compound, space group, method, calculated band gap [eV]
cubic In4SbAs3, "Pm-3m, cubic", PBEsol+SOC, 0.00